## Pd2Co (space group Immm), transition: Curie
r²SCAN linear response results
mean-field Curie temperature by linear response: 1034 K
Curie-Weiss temperature by linear response: 1034 K
magnon bandwidth by linear response: 264 meV
spin-wave stiffness by linear response: 704 meV Å²